compound  symmetry  system  theory  remark  result
PbSrSTe  R3m  -  DD-r²SCANH+SOC  -  calculated smallest direct gap 1.938 eV
La₆RhZn₅  Immm  -  r²SCAN  -  electrons per atom (filled shells, La 5d) 2.5; band centre from the Fermi level (filled shells, La 5d) -1.74 eV; electrons per atom (filled shells, La 4f) 0.2; band centre from the Fermi level (filled shells, La 4f) -1.15 eV; electrons per atom (filled shells, Rh 4d) 8.3; band centre from the Fermi level (filled shells, Rh 4d) -2.39 eV
Nd2Mn3Sb4S12  P-1  -  r²SCAN  -  shear modulus 25.3 GPa; Young's modulus 63.4 GPa; Poisson ratio 0.25; density 4.68 g/cm³; hydrostatic bulk modulus 40.7 GPa; universal anisotropy index 0.40
ScZrRhCu  F-43m  -  HISS  -  volume 17.2 Å³/atom
ZrTiRuN₃  P312  -  PET-OMat-S (machine-learned potential)  -  shear modulus (Hill average) 112.0 GPa; Young's modulus (Hill average) 292.5 GPa; elastic constant C11 347.8 GPa; elastic constant C12 152.6 GPa; elastic constant C13 201.5 GPa; elastic constant C33 506.0 GPa
GeSi₄C₄Sn  Cm  neutral C antisite on the Si site (4-fold site), 30-site supercell, all Δμ = 0 relative to the elemental phases  r²SCAN+D3(BJ)  -  formation energy 4.19 eV
(110) ScRu₂Bi surface  Fm3̄m  film 4.5 angstroms in thickness  mBEEF  -  density of states within about 0.2 eV of the Fermi level 0.749 states/eV per atom
In₃PO₄  P6₃  -  r²SCAN  -  electron Frohlich coupling 1.46; electron polaron binding 52 meV; electron polaron mass 0.61 m_e; mean longitudinal polar phonon 35 meV
cubic TiW(111) [bcc (111)]/indium monoselenide (0001) [P6₃/mmc]  -  -  r²SCAN+rVV10  -  shortest distance across 2.48 Å; interface dipole -1.83 eV
Zn₄NiSe₅  P1  -  r²SCAN  -  elastic constant (C24) 1.9 GPa; elastic constant (C25) -7.2 GPa; elastic constant (C26) -2.3 GPa; elastic constant (C34) -10.5 GPa; elastic constant (C35) 1.9 GPa; elastic constant (C36) -2.3 GPa
Sr2CoIrO6  P-1  -  r²SCAN+U  -  bulk modulus 146 GPa
Mg₂AsN₃  Cmc2₁  Mo-on-As substitution  r²SCAN with HSE06 band edges  -  emission width at 300 K (hole capture at charge 0) 0.60 eV
Im-3m Ta(100) on P63mc GaN(10-10)  -  -  r²SCAN+rVV10 with HSE06 band edges  this method failed a lab check: a barrier's change between two metals on one substrate  electron barrier 0.643 eV; hole barrier 2.56 eV
Cu₃(P₂O₇)₂  P1̄  -  r²SCAN  -  energy above hull 53 meV/atom; cohesive energy 4.84 eV/atom; density 3.70 g/cm³
V₃Co₄Ge₂Si₂  Immm  -  HSE  -  formation energy -0.18 eV/atom
Eu2GeSe4  P21  -  PBEsol+U  -  elastic constant (C46) -0.4 GPa